Simulation summary

crystal & symmetry & theory & remark & result \\
\hline
MoCo2B4 & Immm & PET-MAD-S 1.6 (machine-learned potential) & - & unit cell volume 112.6 Å³; number of formula units Z 2 \\
CoNi2Cu & P4mm, tetragonal & DFT-PBE & - & unit-cell volume (4 atoms) 44.56 Å³ \\
C20H14ClN & P-1, triclinic & r2SCAN+rVV10 & - & cell volume V (72 atoms) 722.2 Å³ \\
Ca4TiN4 & P-1, triclinic & DFT-HSE06 & - & unit cell volume 281.5 Å³; number of atoms in the cell 18; volume per atom 15.64 Å³ \\
Zr2SnS6 & P-3m1, trigonal & r2SCAN+rVV10 & - & unit cell volume (9 atoms) 205.7 Å³; volume per atom 22.86 Å³ \\
rhombohedral BaTiO3 & R3m, rhombohedral & rigid-ion Morse (force field) & doubtful & conventional cell volume (hexagonal axes, 15 atoms) 192.4 Å³ \\
Ba2Pt4CuGe3 & P-4m2, tetragonal & DFT-r2SCAN & - & unit cell volume (10 atoms) 205.7 Å³ \\
LaBiO2Cl2 & P21/m, monoclinic & r2SCANh & - & cell volume 232.7 Å³; number of formula units Z 2 \\
Ca3MgCu2 & P4/mmm & DFT (LDA) & - & unit cell volume 141.1 Å³; number of formula units Z 1 \\
HoCo2Ge2 & I4/mmm, tetragonal & DFT-PBEsol & - & cell volume (Z = 2) 150.9 Å³; volume per atom 15.09 Å³ \\
CsAu3SbCl & P3m1 & r2SCAN+D3(BJ) & doubtful: it relaxed to a cell whose proportions differ from the given one's by over 8% & unit cell volume 185.4 Å³; number of formula units Z 1; volume per atom 30.90 Å³ \\
FePt2Ni & I4/mmm & EAM (force field) & - & cell volume (8 atoms) 101.7 Å³; volume per atom 12.71 Å³ \\